DFT-HSE06 predicts that molybdenum phosphide (MoP) in P-6m2 has a lowest Γ-point phonon frequency excluding acoustic modes (imaginary reported as negative) of 420.0 cm-1. PET-OMat-S (machine-learned potential) gives YRhPdIn in F-43m a lowest Γ-point phonon frequency excluding acoustic modes (imaginary reported as negative) of 89.43 cm-1.